{"compound": "Mo4Cr", "space_group": "R-3m, No. 166", "method": "PET-OMat-S (machine-learned potential)", "unit cell volume (hexagonal axes, Z = 3) [Å³]": 224.9}
{"compound": "HfSi5C6", "space_group": "R3", "method": "GFN1-xTB (tight binding)", "unit cell volume (hexagonal axes, Z = 3) [Å³]": 433.6}